With DFT-HSE06, we obtain for Cs5LiSbAs (space group R3m) a unit cell volume (hexagonal axes) of 1063 Å³ and a number of formula units Z of 3. With r2SCAN+rVV10, we obtain for CaN (space group C2/m) a unit-cell volume of 277.0 Å³, a number of atoms in the cell of 16 and a volume per atom of 17.31 Å³.